Computed values

We ran DFT (r2SCAN) on CrFeB₈ (space group #31) (P = 8 GPa) and found that its density of states within about 0.4 eV of the Fermi level is 0.178 states/eV per atom. When Tl2Ni3S4 (space group Fmmm) is calculated with r2SCAN + SOC, the valence spin splitting is 0.00 meV, the valence spin splitting coefficient α is 0.00 eV Å, the conduction spin splitting is 0.00 meV and the conduction spin splitting coefficient α is 0.00 eV Å. When Ba2AgZn3Sb4 (space group P-4m2) is calculated with r2SCAN+rVV10, the states at the Fermi level per eV per atom of its element (Ba 5d) is 0.16, the states at the Fermi level per eV per atom of its element (Ag 4d) is 0.015, the states at the Fermi level per eV per atom of its element (Zn 3d) is 0.007, the states at the Fermi level per eV per atom of its element (Sb 5s) is 0.021 and the states at the Fermi level per eV per atom of its element (Sb 5p) is 0.30. When Ca₂Pd₉Ga₃ (space group #15) is calculated with DFT (r2SCAN), the mean Bader basin volume (Ca) is 12.6 Å³, the mean Bader basin volume (Pd) is 18.7 Å³ and the mean Bader basin volume (Ga) is 13.0 Å³. When MoSi2-type Au₂Al is calculated with DFT (r2SCAN), the reflectance (450 nm) is 59 %, the reflectance (550 nm) is 59 %, the reflectance (633 nm) is 66 % and the reflectance (650 nm) is 67 %. We ran DFT (r2SCAN) on the Se_Te defect (4-fold site) in ZrTiTe₃ (space group #2) (1-in-18 replacement) and found that its substitution energy is -0.73 eV. We ran DFT (r2SCAN) on TiRh4ZnCdAl (space group P4/mmm) (3 + 3 superlattice) and found that its density is 9.618 g/cm³, its mean distance to the nearest neighbour is 2.638 Å, its lattice constant a is 4.307 Å, its lattice constant c is 18.55 Å, its mean distance from Zn to its 8 nearest neighbours is 2.618 Å and its mean distance from Cd to its 8 nearest neighbours is 2.684 Å. When Sc₃RuCu₂ (space group #123) is calculated with DFT (r2SCAN), the field gradient Vzz (Ru) is 5.41 ×10²¹ V/m², the field gradient's asymmetry (Ru) is 0.00, the quadrupole coupling size (Ru) is 60.1 MHz, the highest NQR line (Ru) is 18.0 MHz, the field gradient Vzz (Cu) is -0.87 ×10²¹ V/m² and the field gradient's asymmetry (Cu) is 0.00. We ran DFT (r2SCAN) on Y₂ScIn (space group #123) and found that its site moments (Y) is 0.35 μB, its site moments (Sc) is 0.62 μB and its site moments (In) is -0.08 μB. We ran DFT (r2SCAN) on Pd₆Ag₅Au (space group #12) and found that its nearest neighbours (Pd–Ag) is 2.82 Å, its nearest neighbours (Pd–Pd) is 2.82 Å, its nearest neighbours (Ag–Ag) is 2.83 Å and its nearest neighbours (Pd–Au) is 2.83 Å. When perovskite CaRhO₃(101) surface is calculated with DFT (r2SCAN), the surface energy is 1.41 J/m². When wurtzite-derived ZnSiN₂ is calculated with DFT (r2SCAN), the switching barrier upper bound is 386 meV/atom, the ideal switching field upper bound is 70.0 MV/cm and the non-polar reference's energy above the crystal is 386 meV/atom. When HfCo₆Zn₅ (space group #65) is calculated with DFT (r2SCAN), the states at the Fermi level per eV per atom of its element (Hf 5d) is 0.26, the states at the Fermi level per eV per atom of its element (Co 3d) is 0.83 and the states at the Fermi level per eV per atom of its element (Zn 3d) is 0.026. When Sc4HfZr3N8 (space group R-3m) is calculated with DFT (r2SCAN), the bulk modulus is 238 GPa. We ran DFT (r2SCAN) on Gd₂Si₂O₇ (space group #12) (T/K = 600) and found that its lattice thermal conductivity is 3.0 W/(m K), its isotopically pure lattice thermal conductivity is 3.0 W/(m K), its lattice thermal conductivity in 100 nm grains is 2.5 W/(m K), its lattice thermal diffusivity is 1.1 mm²/s, its isochoric heat capacity is 2.73 MJ/(m³ K) and its heat capacity weighted anharmonic linewidth percent of frequency is 4.8. We ran DFT (r2SCAN) on a random alloy of La0.5Mg0.5CoGe (space group P4/nmm) and found that its formation energy is -0.36 eV per atom. When Nb₂WMn (space group #123) is calculated with DFT (r2SCAN), the formation energy is 0.03 eV per atom. When MgAg₂SnSe₄ (space group #111) (+1.5% [001] uniaxial strain) is calculated with DFT (r2SCAN) (remark: without LO-TO splitting), the highest zone-center phonon is 290 cm⁻¹. We ran r2SCAN+rVV10 on glassy germanium-sulfur (42 at.% Ge and 58 at.% S) (remark: a learned potential made the glass) and found that its density is 3.242 g/cm³, its Young's modulus is 25.781 GPa, its mean coordination is 2.800, its mean bond length is 2.288 Å and its formation energy is -0.231 eV/atom. When Be_Ga-Gaᵢ in monoclinic Ga₂O₃ is calculated with hybrid DFT (HSE06) (remark: Be_Ga–Ga_i(+2) has rearranged away from the named sites; the host may rearrange around Be_Ga–Ga_i(0); at or just beyond a band edge in HSE06), the transition level above valence band (+2/0) is 4.38 eV and the transition level below conduction band (+2/0) is -0.19 eV. We ran DFT (r2SCAN) on Y₂AlGe₂ (space group #127) and found that its resistivity times mean free path along worst axis is 26.3 ×10⁻¹⁶ Ω m². We ran DFT (r2SCAN) on cubic double perovskite Sr₂AlTaO₆ and found that its highest polar longitudinal frequency is 778 cm-1. We ran DFT (r2SCAN) on ruthenium-99 Mössbauer spectra of LaYRu₂Zn (space group #44) and found that its isomer shift against Ru metal (Ru) is 0.03 mm/s, its quadrupole coupling (Ru) is -0.73 mm/s, its field gradient Vzz (Ru) is -9.41 ×10²¹ V/m² and its field gradient's asymmetry (Ru) is 0.46. We ran PET-OMat-S (machine-learned potential) on Hf₃SnO₈ (space group #215) (remark: without LO-TO splitting) and found that its highest zone-center phonon is 698 cm⁻¹. We ran DFT (PBEsol) on Ge₅C₃ (space group #160) and found that its density of states within about 0.2 eV of the Fermi level is 0.188 states/eV per atom. We ran DFT (r2SCAN) on HoZnSn₂ (space group #129) (remark: 4f levels left out) and found that its computed band gap with spin-orbit coupling is 0.00 eV. We ran r2SCAN with HSE06 band edges on the Zr_La defect in LaAsO₄ (space group #88) (remark: further charges may be stable) and found that its transition level above valence band (+1/-1) is 3.99 eV and its transition level below conduction band (+1/-1) is 2.29 eV. We ran hybrid DFT (HSE06) on K₂SiO₃ (space group #64) and found that its computed band gap is 6.08 eV. When Fe₃Co₂Pd(101) surface (space group #123) (10.4 Å slab) is calculated with DFT (PBEsol), the computed band gap is 0.00 eV. We ran r2SCAN + SOC on holes in V₂Mo₂O₁₁ (space group #166) (remark: The undoped crystal's own electrons and holes change the coefficient by 10 μV/K or more up to 10¹⁸ per cm³ at 600 K and up to 10¹⁹ at 900 K, and the second set's often at heavier doping and lower temperature too. Those values, of which some even have their sign reversed, hang on the gap, and on giving electrons and holes the same relaxation time. r2SCAN usually makes a gap too narrow. HSE06 gives these bands a gap of 1.74 eV) and found that its Seebeck coefficient at 300 K (doping 1e+18 per cm³) is 728 μV/K, its Seebeck coefficient at 300 K (doping 1e+19 per cm³) is 530 μV/K, its Seebeck coefficient at 300 K (doping 1e+20 per cm³) is 337 μV/K and its Seebeck coefficient at 300 K (doping 1e+21 per cm³) is 172 μV/K. When BiCoPtO₆ (space group #163) is calculated with r2SCAN+U, the formation energy is -0.95 eV per atom. We ran DFT (r2SCAN) on CaCuHg₂F₈ (space group #2) and found that its magnetisation is 0.071 T.